Calculated properties

- ScAgS2 (P3m1, trigonal): PBEsol bulk modulus 80 GPa
- HfSeTe, 2D sheet: r2SCAN computed band gap 0.31 eV
- wurtzite BP (P63mc): WC energy relative to the zinc blende structure 10.33 meV/atom
- LaY2PdAg2 (P4/mmm): r2SCAN density 7.34 g/cm³, energy above competing phases 20 meV/atom, cohesive energy 4.15 eV/atom, states at Fermi level 0.74 per eV per atom
- SrLaNi4P4 (P4/mmm, tetragonal): PBEsol mean linear thermal expansion at 300 K in the full quasi-harmonic approximation by PBEsol 27.0 10⁻⁶/K, share of the other modes' expansion at 300 K that stiffening modes cancel, by PBEsol 0.0 %, product of the bulk modulus at 0 K and the squared mean linear expansion at 300 K by PBEsol 37.2 J/(m³ K²)
- SiGe7 (P-43m): PBE lowest optical phonon at the zone centre (negative if imaginary) 74.14 cm⁻¹
- Ti2B2C (R-3m, rhombohedral), compare: mixture: RPBE volume in RPBE 9.40 Å³ per atom, formation energy in RPBE -0.929 eV per atom
- NbMo (Pm-3m, cubic): PBEsol volume 16.3 Å³ per atom
- HgAu2S2 (P4_12_12, tetragonal): r²SCAN+rVV10 density 9.52 g/cm³, energy above competing phases -5 meV/atom, cohesive energy 3.04 eV/atom
- infinite-layer CaCuO2, (100) biaxial strain, ε = -1%: PET-OMat-S (machine-learned potential) volume 11.9 Å³ per atom
- aluminum-doped 4H-SiC with a doping concentration of 10^19 cm⁻³, annealed at 1200 °C after growth at 2000 °C, an anion share of 1 and a hydrogen pressure of 10^−1 bar: HSE06 defect energies in mass action (remark: hydrogen from H2 or its compound with the anion, whichever gives it the lower chemical potential; in holes, at the solubility limit) log10 of the doping limit per cm³ 19.03
- CaRhN (P4_2/mmc, tetragonal): phonons alone in PBEsol, at 300 K mean free path of electrons at 300 K 10.7 nm